{"formula": "BaTa4O11 (barium tantalum oxide)", "sg": "R32, #155", "xc": "DFT (r2SCAN)", "pressure coefficient of the band gap dE_g/dP [meV/GPa]": 17.1, "theoretical band gap volume deformation potential [eV]": -3.22, "theoretical logarithmic volume derivative of the minimum direct bandgap [eV]": -3.95, "bulk modulus B [GPa]": 189}
{"formula": "VS2H", "sg": "R3m, #160", "xc": "HSE06+D3(BJ)", "wavenumber of the lowest-lying optical phonon at the Brillouin zone centre (negative if imaginary) [cm-1]": 275.1}
{"formula": "2H-MoTe2", "sg": "P63/mmc", "case": "at 600 K", "xc": "r2SCAN+rVV10", "median heat-carrier speed in the most thermally conductive direction [km s⁻¹]": 1.9, "median lifetime of the phonons responsible for heat conduction along the easiest heat-flow direction [ps]": 17}
{"formula": "Sc2InYN4", "sg": "P4mm", "xc": "hybrid DFT (HSE06)", "theoretical VBM–CBM gap [eV]": 1.41}
{"formula": "Pt2CuGe", "sg": "Cmcm", "xc": "DFT (r2SCAN)", "elastic modulus c44 [GPa]": 55.2, "elastic modulus c55 [GPa]": 69.0, "elastic modulus c66 [GPa]": 47.5}
{"formula": "intermetallic V4CrMn", "sg": "P4/mmm, #123", "xc": "hybrid DFT (HSE06)", "remark": "without LO-TO splitting", "highest-frequency Γ mode without LO–TO splitting [cm-1]": 361}
{"formula": "intermetallic Ni3Ga7", "sg": "Im-3m, #229", "case": "Ni_i^0, 40-atom simulation cell", "xc": "DFT (r2SCAN)", "greatest distance moved by any host atom [Å]": 0.111}
{"formula": "Ti2TaW6", "sg": "C2/m", "xc": "DFT (r2SCAN)", "Fermi-level DOS including spin-orbit effects [per eV per atom]": 0.86, "cohesive energy including spin-orbit coupling [eV atom⁻¹]": 6.98}
{"formula": "Mg2AlSbO6", "sg": "R3, #146", "xc": "DFT (r2SCAN)", "effective hole mass parallel to the ab plane [m0]": 4.0, "hole effective mass along c [m0]": 3.0}
{"formula": "TlTbTe2 (thallium terbium telluride)", "sg": "R-3m, #166", "xc": "r2SCAN+rVV10", "mean atomic volume [Å3/atom]": 34.1}
{"formula": "In4Sn3O12 (indium tin oxide)", "sg": "P1, #1", "xc": "DFT (r2SCAN)", "remark": "signs depend on the cell's orientation", "piezoelectric strain constant d11 [pC/N]": -3.2, "piezoelectric strain constant d12 [pC/N]": 1.3, "piezoelectric strain constant d13 [pC/N]": 1.6, "piezoelectric strain constant d14 [pC/N]": -2.2, "piezoelectric strain constant d15 [pC/N]": -1.1, "piezoelectric strain constant d16 [pC/N]": 1.9}
{"formula": "intermetallic MnFePd3", "sg": "C2/m, #12", "xc": "DFT (r2SCAN)", "manganese 3d occupation number per atom": 5.4, "normalized first moment of the occupied Mn 3d projected density of states about EF [eV]": -3.47, "iron 3d occupation number per atom": 6.4, "normalized first moment of the occupied Fe 3d projected density of states about EF [eV]": -3.66, "palladium 4d occupation number per atom": 9.4, "normalized first moment of the occupied Pd 4d projected density of states about EF [eV]": -3.21}
{"formula": "Y6P5F", "sg": "C2/m, #12", "xc": "DFT (r2SCAN)", "density of states at the Fermi level [per eV per atom]": 0.27}
{"formula": "NaRu(PO4)2", "sg": "R-3, #148", "xc": "DFT (r2SCAN)", "dNN(P–O) [Å]": 1.48, "dNN(Ru–O) [Å]": 1.93, "dNN(Na–O) [Å]": 2.83}
{"formula": "V4GaGe", "sg": "P4/mmm", "xc": "MACE-MPA-0 (machine-learned potential)", "bulk modulus [GPa]": 176}
{"formula": "MgZn2-type ScTc2", "xc": "DFT (r2SCAN)", "N_3d(EF) of Sc in states/(eV·Sc atom)": 0.55, "N_4d(EF) of Tc in states/(eV·Tc atom)": 1.13}